Calculated properties

Q: What does r2SCAN give for Al4Gd4O11 (Pm, monoclinic)?
A: The S_vib at 50 K is 21 J/(mol K), the S_vib at 100 K is 80 J/(mol K), the S_vib at 200 K is 217 J/(mol K), the S_vib at 298 K is 342 J/(mol K), the S_vib at 600 K is 623 J/(mol K) and the S_vib at 1000 K is 853 J/(mol K).